Computed values

We ran r2SCAN on Ca3Zn3Cd in Imm2 and found that its mean separation ⟨d⟩ between cadmium and its 2 closest neighbors is 2.704 Å.